Simulation summary

ordered Zr₂Al₀.₅In₀.₅ (space group #59) / PET-OMat-S (machine-learned potential) / volume 21.6 Å3/atom
Hf1 Mg1 Pt2 Sr1 (space group #119) / HSE06 / volume 22.6 Å3/atom
F8 Hg1 Ni2 Zn1 (space group #65) / r2SCAN+U / volume 12.5 Å3/atom
SrHfV2O8 (space group C2/m), +1.5% uniaxial strain along [001] / PBEsol / volume 15.3 Å3/atom